## AgCu2O2(SO4)2 (C2/m)
r2SCAN results
magnetic polarization J: 0.066 T
spin polarization ratio at the Fermi level: -99 %